Calculated properties

[HSE06 hybrid DFT] Fe10SiGe (C2/m) (remark: another spin order may be lower): total magnetization = 28.25 μB per formula unit
[r2SCAN meta-GGA] trigonal Sc2Pt2In (P3m1, trigonal): total magnetization = 0.00 μB per formula unit
[r2SCAN meta-GGA] MnAl2SeS3 (P1): total magnetization = 0.00 μB per formula unit
[r2SCAN meta-GGA] TaSeS (Cm): total magnetization = 0.00 μB per formula unit
[r2SCAN meta-GGA] orthorhombic KSrVO4 (Pnma, orthorhombic): total magnetization = 0.00 μB per formula unit
[r2SCAN+rVV10] Y10Sn3Sb3 (P-62m) (remark: the magnetic order is undecided): total magnetization = 0.00 μB per formula unit
[r2SCAN meta-GGA] rhombohedral Li2RhPb (R-3m, rhombohedral): total magnetization = 0.00 μB per formula unit
[LDA+SOC] tetragonal CuFePb (P4/nmm, tetragonal) (remark: another spin order may be lower): total magnetization = 2.18 μB per formula unit
[r2SCAN+rVV10] rhombohedral RbAuC4 (R-3m, rhombohedral): total magnetization = 0.00 μB per formula unit
[r2SCAN meta-GGA] Cu2TiO4 (P1) (remark: the magnetic order is undecided): total magnetization = 0.00 μB per formula unit
[r2SCAN+rVV10] monoclinic Cs2LaNdSe4 (P2/m, monoclinic) (remark: 4f moments left out): total magnetization = 0.00 μB per formula unit
[r2SCAN meta-GGA] tetragonal Ag8GaAl7S16 (I-4, tetragonal): total magnetization = 0.00 μB per formula unit
[r2SCAN meta-GGA] monoclinic K4ReO4 (C2/m, monoclinic): total magnetization = 0.00 μB per formula unit
[r2SCAN+rVV10] monoclinic Rb2Hg2PdCl8 (C2/m, monoclinic): total magnetization = 0.00 μB per formula unit
[r2SCAN+U] MnIn(PO4)2 (P-1) (remark: the magnetic order is undecided): total magnetization = 4.00 μB per formula unit
[r2SCAN meta-GGA] tetragonal Li2SrNb2O7 (I4/mmm, tetragonal): total magnetization = 0.00 μB per formula unit
[r2SCAN meta-GGA] rhombohedral Cu2Zn3F12 (R-3, rhombohedral): total magnetization = 0.00 μB per formula unit
[r2SCAN meta-GGA] Sc5TaCo6 (Immm): total magnetization = 2.66 μB per formula unit
[HSE06 hybrid DFT] cubic Cs2Ge2O3Se2 (P-43m, cubic): total magnetization = 0.00 μB per formula unit
[r2SCAN meta-GGA] cubic Mn4C (Pm-3m, cubic): total magnetization = 5.51 μB per formula unit
[MGGAC] Pb2CuFeO3S (P4/nmm) (remark: another spin order may be lower): total magnetization = 4.87 μB per formula unit
[r2SCAN meta-GGA] hexagonal CdHf2Zr2N3 (P6_3/mmc, hexagonal): total magnetization = 0.00 μB per formula unit
[r2SCAN meta-GGA] Sc3Ga2Ge3 (I4cm): total magnetization = 0.00 μB per formula unit
[rVV10] cubic USn (Pm-3m, cubic) (remark: another spin order may be lower): total magnetization = 3.33 μB per formula unit